DFT results

[r2SCAN+rVV10] CrSbTe4 [C2/m, No. 12]: energy above hull (E_hull) = 41 meV per atom, crystal binding energy relative to isolated atoms = 2.96 eV/atom, DOS at the Fermi level = 0.50 per eV per atom, band value of the electronic specific heat coefficient = 7.14 mJ/(mol K²), crystal density = 6.56 g/cc, ΔEf with SOC = -0.207 eV/atom
[r²SCAN] MnNi2Al5 [I4/mmm, No. 139]: energy above hull (E_hull) = 56 meV per atom, crystal binding energy relative to isolated atoms = 4.25 eV/atom, DOS at the Fermi level = 0.23 per eV per atom, band value of the electronic specific heat coefficient = 4.32 mJ/(mol K²), crystal density = 4.84 g/cc
[r2SCAN+rVV10] RbAg2OsBr8 [P-1, No. 2]: energy above hull (E_hull) = 42 meV per atom, crystal binding energy relative to isolated atoms = 2.87 eV/atom, DOS at the Fermi level = 0.33 per eV per atom, band value of the electronic specific heat coefficient = 9.4 mJ/(mol K²), crystal density = 5.39 g/cc, ΔEf with SOC = -0.574 eV/atom
[r²SCAN] LaNiHf2N4 [Cmcm, No. 63]: energy above hull (E_hull) = 28 meV per atom, crystal binding energy relative to isolated atoms = 6.58 eV/atom, DOS at the Fermi level = 0.23 per eV per atom, band value of the electronic specific heat coefficient = 4.40 mJ/(mol K²), crystal density = 10.13 g/cc, ΔEf with SOC = -1.520 eV/atom
[r²SCAN] Eu2Sn3O8 [C2/m, No. 12]: energy above hull (E_hull) = 68 meV per atom, crystal binding energy relative to isolated atoms = 5.14 eV/atom, DOS at the Fermi level = 0.46 per eV per atom, band value of the electronic specific heat coefficient = 14.0 mJ/(mol K²), crystal density = 6.79 g/cc, ΔEf with SOC = -2.305 eV/atom
[r²SCAN] W2Cr [I4/mmm, No. 139]: energy above hull (E_hull) = 146 meV per atom, crystal binding energy relative to isolated atoms = 6.33 eV/atom, DOS at the Fermi level = 0.47 per eV per atom, band value of the electronic specific heat coefficient = 3.30 mJ/(mol K²), crystal density = 16.05 g/cc, ΔEf with SOC = 0.153 eV/atom
[r²SCAN] Cu3Mn3Se8 [R-3m, No. 166]: energy above hull (E_hull) = 27 meV per atom, crystal binding energy relative to isolated atoms = 3.48 eV/atom, DOS at the Fermi level = 0.58 per eV per atom, band value of the electronic specific heat coefficient = 19.2 mJ/(mol K²), crystal density = 5.86 g/cc
[r²SCAN] Ca4Pd3 [C2/c, No. 15]: energy above hull (E_hull) = 6 meV per atom, crystal binding energy relative to isolated atoms = 3.58 eV/atom, DOS at the Fermi level = 0.46 per eV per atom, band value of the electronic specific heat coefficient = 7.56 mJ/(mol K²), crystal density = 4.46 g/cc
[r²SCAN] AcAl2 [P6/mmm, No. 191]: energy above hull (E_hull) = 0.0 meV per atom, crystal binding energy relative to isolated atoms = 4.04 eV/atom, DOS at the Fermi level = 0.53 per eV per atom, band value of the electronic specific heat coefficient = 3.75 mJ/(mol K²), crystal density = 5.54 g/cc, ΔEf with SOC = -0.470 eV/atom
[r²SCAN] LaRh2Zn2 [I4/mmm, No. 139]: energy above hull (E_hull) = 76 meV per atom, crystal binding energy relative to isolated atoms = 4.14 eV/atom, DOS at the Fermi level = 0.35 per eV per atom, band value of the electronic specific heat coefficient = 4.10 mJ/(mol K²), crystal density = 8.57 g/cc
[r²SCAN] BaYCuSi3 [Fmmm, No. 69]: energy above hull (E_hull) = 108 meV per atom, crystal binding energy relative to isolated atoms = 4.55 eV/atom, DOS at the Fermi level = 0.46 per eV per atom, band value of the electronic specific heat coefficient = 6.42 mJ/(mol K²), crystal density = 4.74 g/cc
[r²SCAN] PdCu5Ga2 [Pbam, No. 55]: energy above hull (E_hull) = 34 meV per atom, crystal binding energy relative to isolated atoms = 3.84 eV/atom, DOS at the Fermi level = 0.32 per eV per atom, band value of the electronic specific heat coefficient = 6.08 mJ/(mol K²), crystal density = 9.29 g/cc
[r²SCAN] NbIr [Pmma]: energy above hull (E_hull) = 8 meV per atom, crystal binding energy relative to isolated atoms = 7.36 eV/atom, DOS at the Fermi level = 0.76 per eV per atom, band value of the electronic specific heat coefficient = 3.58 mJ/(mol K²), crystal density = 14.93 g/cc, ΔEf with SOC = -0.579 eV/atom; vs measured: NbIr (L1_0, P4/mmm): density = 15.2 g/cm³
[r²SCAN] Y4AsS3 [Pm-3m, No. 221]: energy above hull (E_hull) = 0.0 meV per atom, crystal binding energy relative to isolated atoms = 5.70 eV/atom, DOS at the Fermi level = 0.39 per eV per atom, band value of the electronic specific heat coefficient = 7.36 mJ/(mol K²), crystal density = 4.96 g/cc
[r²SCAN] ScMg2Ni [Cmcm, No. 63]: energy above hull (E_hull) = 66 meV per atom, crystal binding energy relative to isolated atoms = 3.20 eV/atom, DOS at the Fermi level = 0.69 per eV per atom, band value of the electronic specific heat coefficient = 6.48 mJ/(mol K²), crystal density = 3.33 g/cc
[r²SCAN] Pt5Cu2Si [Pbam, No. 55]: energy above hull (E_hull) = 34 meV per atom, crystal binding energy relative to isolated atoms = 5.47 eV/atom, DOS at the Fermi level = 0.56 per eV per atom, band value of the electronic specific heat coefficient = 10.48 mJ/(mol K²), crystal density = 16.8 g/cc, ΔEf with SOC = -0.340 eV/atom